{"compound": "P4/mmm CoPt(001) on P42/nmc ZrO2(001), fit 2", "method": "r²SCAN+rVV10", "shortest distance across [Å]": 2.02, "interface dipole [eV]": 0.0248}
{"compound": "tetragonal LaCuOS(001) grown on matlockite-type BaHBr(001)", "method": "r²SCAN+rVV10", "shortest distance across [Å]": 2.52}